{"compound": "RaMn(CO3)F2", "space_group": "P6_3/m, No. 176", "method": "r2SCAN+U", "electric field gradient (EFG) Vzz at carbon nuclei [×10²¹ V/m²]": 3.09, "asymmetry parameter of the electric field gradient at C": 0.00, "electric field gradient (EFG) Vzz at oxygen nuclei [×10²¹ V/m²]": 11.3, "asymmetry parameter of the electric field gradient at O": 0.73, "magnitude of the O quadrupole coupling constant [MHz]": 7.01, "highest-frequency O NQR line [MHz]": 1.94}